Simulation summary

Li3In3SiTe4Se4(110) slab [#7] by r2SCAN+rVV10 -> specific surface energy 0.41 J/m²
RbNaS(101) slab [#129] by DFT-r2SCAN -> specific surface energy 0.33 J/m²
YRuGa3(111) slab [#221], terminated by a half-occupied layer of Y, with 3 Ga beneath by DFT-r2SCAN -> specific surface energy 1.56 J/m²
γ′-Ni4N(100) slab by DFT-r2SCAN -> specific surface energy 1.70 J/m²
AgMn3Cl8 [C2/m], (11-1) surface by r2SCAN+rVV10 -> specific surface energy 0.22 J/m²
SrAs2O6(10-11) slab [#193], 5.9 Å slab by DFT-HSE06 -> specific surface energy 0.76 J/m²
Bi2MnTe4 [R-3m], (0001) surface, ending in Te over Bi by r2SCAN+rVV10 -> specific surface energy 0.15 J/m²
CdAlSbS [R3m], (11-20) surface, 10.6 Å film by HISS (remark: doubtful: it includes the strain energy of another functional's geometry) -> specific surface energy 0.50 J/m²
BeGa2SiAs4(102) slab [#82] by DFT-r2SCAN -> specific surface energy 0.86 J/m²
Fe5Si3(10-11) slab [#193], Fe-terminated, with FeSi beneath by DFT-r2SCAN -> specific surface energy 1.98 J/m²
MnFe2Co3(010) slab [#65], 4.0 Å slab by DFT-r2SCAN (remark: doubtful: it includes the strain energy of another functional's geometry) -> specific surface energy 2.27 J/m²
Rb2MoS4(010) slab [#62] by r2SCAN+rVV10 -> specific surface energy 0.26 J/m²
NaCaBr3(10-14) slab [#148] by DFT-r2SCAN -> specific surface energy 0.21 J/m²
Ag47BiS24(001) slab [#38] by DFT-r2SCAN -> specific surface energy 0.26 J/m²
MgAl2O4(116) slab [#141] by DFT-r2SCAN -> specific surface energy 1.91 J/m² [observed: MgAl2O4 (spinel, Fd-3m): mean surface energy = 1.8 J/m² (surface enthalpy, derived indirectly, oxide melt solution calorimetry)]
HoPt4B(10-12) slab [#191] by DFT-r2SCAN -> specific surface energy 1.65 J/m²